DFT results

According to AM05, the Ca-Ru-Ni-Ga compound CaRuNiGa2 (I-4m2, No. 119) has a heat of formation of -0.35 eV per atom. According to HSE06, Ba2RhOF6 (Cc) has a calculated minimum direct energy gap of 1.83 eV. At the r²SCAN level, the (0001) surface of CaYHf2N4 (calcium yttrium hafnium nitride) (R-3m, No. 166) shows a surface energy per unit area of 1.78 J m-2. At the r2SCAN+rVV10 with HSE06 band edges level, the Ti(0001)/single-layer GaS contact (remark: the sheet didn't stay whole; this method failed a lab check: a barrier's change between two contacts, against spectra) shows an n-SBH of 1.733 eV and a p-SBH of 1.541 eV. According to r2SCAN with HSE06's shift, amorphous Zn58Ga33In9 oxide (remark: a learned potential made the glass) has an index of refraction at 633 nm of 1.998. At the r²SCAN level, the Eu-Zn-Sn compound EuZn2Sn2 (P2_1/m, No. 11) shows a magnitude of the Eu spin magnetic moment with spin-orbit coupling of 6.88 μB. According to r²SCAN, the Sc-Zr-Co compound Sc3ZrCo2 (Pmc2_1, No. 26) has an electric field gradient V_zz at Zr of 3.85 ×10²¹ V/m², a (V_xx − V_yy)/V_zz at the Zr site of 0.87, a magnitude of e²qQ/h at the Zr site of 16.4 MHz and a highest nuclear quadrupole resonance frequency of zirconium of 4.42 MHz. According to r²SCAN, LaNi5P2 (lanthanum nickel phosphide) (Immm, No. 71) has a reflectance dip wavelength of 420 nm and a reflectivity at the dip of 39 %. At the derived from AMSET without the carriers' screening of phonons (r2SCAN's bands fitted to HSE06's, with spin-orbit coupling), and from the phonons' Boltzmann equation (r2SCAN+rVV10) level, NiAs-type magnesium telluride (P6_3/mmc, No. 194) shows a dimensionless figure of merit at 600 K, optimized over hole concentration, with the phonon thermal conductivity scaled from 300 K of 0.29. At the r2SCAN+rVV10 level, ZnCO3·5H2O (P1, No. 1) shows a net magnetization of 0.00 μB per atom. At the HSE06 + SOC level, electrons in Ag4SnP10 (R3m) shows a peak thermoelectric power factor per relaxation time at room temperature of 1.5 ×10¹⁰ W/(m K² s), a peak thermoelectric power factor per relaxation time at 600 K of 5.5 ×10¹⁰ W/(m K² s) and a peak thermoelectric power factor per relaxation time at 900 K of 15 ×10¹⁰ W/(m K² s). According to r²SCAN, MnGaB (Cmmm) has a heat of formation of -0.23 eV per atom.